DFT results

CdAl4P4Te in R3m by HSE06 hybrid DFT → calculated direct band gap 1.638 eV
YbMgGa4 in No. 187 by r2SCAN meta-GGA → incompressibility 66 GPa
ErHCl in No. 166, conduction electrons by HSE06 hybrid DFT → Seebeck coefficient at 300 K and a carrier concentration of 1e+18 cm⁻³ -22 uV/K, Seebeck coefficient at 300 K and a carrier concentration of 1e+19 cm⁻³ -22 uV/K, Seebeck coefficient at 300 K and a carrier concentration of 1e+20 cm⁻³ -23 uV/K, Seebeck coefficient at 300 K and a carrier concentration of 1e+21 cm⁻³ -22 uV/K
Mg2ZnSn3O6 in No. 8 by DFT (PBEsol) → orientationally averaged effective hole mass (harmonic average) 0.786 mₑ
RbKCa2Sb2 in P4mm by r2SCAN+rVV10 → m_e* (∥ ab) 0.94 mₑ, electron effective mass m_e* along the c direction 0.53 mₑ
Ni3(PO4)2 in No. 14 by r2SCAN+U → incompressibility 91 GPa
InMoO4 in No. 14 by r2SCAN+U → 1D u_rms(In) at 0 K 0.034 Å, 1D u_rms(Mo) at 0 K 0.031 Å, 1D u_rms(O) at 0 K 0.055 Å
NO3Cl in No. 19 by r2SCAN+D4 → G-modulus 4 GPa, modulus of elasticity in tension 10 GPa